Calculated properties

r²SCAN, for the best-conducting or the mean polarisation gives Al3 Ba1 In1 [I4mm] (remark: above a zero of ε1 at 1.23 eV that is too damped to count) a first plasmon energy Ep (best-conducting or mean polarisation) of 11.72 eV.
r²SCAN, for the best-conducting or the mean polarisation predicts that B1 Lu2 N2 [Cmcm] has a first plasmon energy Ep (best-conducting or mean polarisation) of 1.47 eV.
PBEsol, for the best-conducting or the mean polarisation gives Ca2 In1 N1 [Cmcm] (wavelength: 633, thickness: 10) a first plasmon energy Ep (best-conducting or mean polarisation) of 10.82 eV.
r²SCAN, for the best-conducting or the mean polarisation predicts that Al4 Ga1 W1 [P6_322] has a first plasmon energy Ep (best-conducting or mean polarisation) of 18.04 eV.
r²SCAN, for the best-conducting or the mean polarisation gives ScRuSi [P-62m] a first plasmon energy Ep (best-conducting or mean polarisation) of 19.53 eV.
r²SCAN, for the best-conducting or the mean polarisation gives In1 Li1 Zn1 [P6_3/mmc] a first plasmon energy Ep (best-conducting or mean polarisation) of 11.60 eV.
r²SCAN, for the best-conducting or the mean polarisation predicts that Ba1 Ca1 Ni4 P4 [P4/mmm] (remark: above a zero of ε1 at 1.78 eV that is too damped to count) has a first plasmon energy Ep (best-conducting or mean polarisation) of 13.37 eV.
PBEsol, for the best-conducting or the mean polarisation gives Hf3CN2 [Immm] (wavelength: 800, thickness: 10) (remark: above a zero of ε1 at 2.55 eV that is too damped to count) a first plasmon energy Ep (best-conducting or mean polarisation) of 18.38 eV.
r²SCAN, for the best-conducting or the mean polarisation gives Ge1 Ir6 P2 [P-3m1] a first plasmon energy Ep (best-conducting or mean polarisation) of 22.94 eV.
r²SCAN, for the best-conducting or the mean polarisation gives SrY3Te4 [Pm-3m] a first plasmon energy Ep (best-conducting or mean polarisation) of 2.02 eV.
r²SCAN, for the best-conducting or the mean polarisation gives RhTe2 [Pnnm] a first plasmon energy Ep (best-conducting or mean polarisation) of 18.57 eV.
r²SCAN+rVV10, for the best-conducting or the mean polarisation gives B6 Os8 Y3 [Fmmm] (remark: above a zero of ε1 at 1.60 eV that is too damped to count) a first plasmon energy Ep (best-conducting or mean polarisation) of 21.78 eV.
PBEsol, for the best-conducting or the mean polarisation gives In1 Li1 Mg1 [P6_3/mmc] (wavelength: 800, thickness: 10) a first plasmon energy Ep (best-conducting or mean polarisation) of 10.95 eV.
r²SCAN, for the best-conducting or the mean polarisation gives Ag2 Sb4 Te3 [P-3m1] a first plasmon energy Ep (best-conducting or mean polarisation) of 16.61 eV.
r²SCAN, for the best-conducting or the mean polarisation gives Ba1 O3 Ta1 [Pm-3m] (wavelength: 496, thickness: 200) a first plasmon energy Ep (best-conducting or mean polarisation) of 2.04 eV.
r²SCAN, for the best-conducting or the mean polarisation gives MgCu2Ga [Fm-3m] (remark: above a zero of ε1 at 1.71 eV that is too damped to count) a first plasmon energy Ep (best-conducting or mean polarisation) of 14.71 eV.
r²SCAN, for the best-conducting or the mean polarisation gives Pt9 Sc5 Si7 [P-6] (wavelength: 633, thickness: 10) (remark: above a zero of ε1 at 0.27 eV that is too damped to count) a first plasmon energy Ep (best-conducting or mean polarisation) of 19.21 eV.
r²SCAN, for the best-conducting or the mean polarisation gives C1 Os6 Sc2 [Fm-3m] (wavelength: 633, thickness: 10) a first plasmon energy Ep (best-conducting or mean polarisation) of 14.17 eV.
r²SCAN+rVV10, for the best-conducting or the mean polarisation gives Bi2 Li3 Pt2 [I-42d] (remark: above a zero of ε1 at 2.52 eV that is too damped to count) a first plasmon energy Ep (best-conducting or mean polarisation) of 13.81 eV.
r²SCAN+rVV10, for the best-conducting or the mean polarisation predicts that In2 Mg2 Pd1 [I4/mmm] has a first plasmon energy Ep (best-conducting or mean polarisation) of 11.36 eV.